Calculations on NbS2Br2 (space group C2/m) (temp. 300 K) with r2SCAN+rVV10 yield a median velocity of phonons carrying heat along the worst-conducting direction of 1.3 km s⁻¹ and a median τph (heat carriers, lowest-κ direction) of 35 ps. Calculations on CrNbS5 (space group P21/m) (temp. 300 K) with r2SCAN+rVV10 yield a median velocity of phonons carrying heat along the worst-conducting direction of 1.5 km s⁻¹ and a median τph (heat carriers, lowest-κ direction) of 36 ps. Calculations on WMoSe3S (space group P-6m2) (temp. 300 K) with r2SCAN+rVV10 yield a median velocity of phonons carrying heat along the worst-conducting direction of 1.4 km s⁻¹ and a median τph (heat carriers, lowest-κ direction) of 140 ps. Calculations on 2H-WTe2 (space group P63/mmc) (at 600 K) with r2SCAN+rVV10 yield a median group speed of heat-carrying modes in the direction of best heat conduction of 1.7 km s⁻¹ and a median relaxation time of heat-carrying phonons along the highest-κ direction of 22 ps. With r2SCAN, we obtain for Sr2BiVO6 (space group Cmc21) (temp. 300 K) a median velocity of phonons carrying heat along the worst-conducting direction of 1.4 km s⁻¹ and a median τph (heat carriers, lowest-κ direction) of 5.6 ps. Calculations on CeBiOS2 (space group P4/nmm) (temp. 300 K) with r2SCAN+rVV10 yield a median group speed of heat-carrying modes in the direction of best heat conduction of 2.1 km s⁻¹ and a median relaxation time of heat-carrying phonons along the highest-κ direction of 1.5 ps. With r2SCAN, we obtain for Sc2(SeO3)2(SeO4) (space group P21/c) (temp. 300 K) a median phonon group velocity (heat-carrying modes) of 2.0 km s⁻¹. With r2SCAN, we obtain for berthierite (FeSb2S4) (space group Pnma) (at 300 K) a median group speed of heat-carrying modes in the direction of best heat conduction of 1.5 km s⁻¹ and a median relaxation time of heat-carrying phonons along the highest-κ direction of 5.4 ps. With r2SCAN, we obtain for CaAlGeF (space group P4/nmm) (temp. 300 K) a median group speed of heat-carrying modes in the direction of best heat conduction of 1.9 km s⁻¹ and a median relaxation time of heat-carrying phonons along the highest-κ direction of 3.6 ps. With r2SCAN+U, we obtain for MgMnSi2O6 (space group C2/c) (temp. 600 K) a median group speed of heat-carrying modes in the direction of best heat conduction of 2.8 km s⁻¹ and a median relaxation time of heat-carrying phonons along the highest-κ direction of 0.76 ps. With r2SCAN+rVV10, we obtain for HgZnSe2 (space group Pmn21) (temp. 300 K) a median group speed of heat-carrying modes in the direction of best heat conduction of 1.4 km s⁻¹ and a median relaxation time of heat-carrying phonons along the highest-κ direction of 4.4 ps. Calculations on Sr2CuO2Cl2 (space group I4/mmm) (at 600 K) with r2SCAN yield a median velocity of phonons carrying heat along the worst-conducting direction of 1.2 km s⁻¹ and a median τph (heat carriers, lowest-κ direction) of 2.7 ps.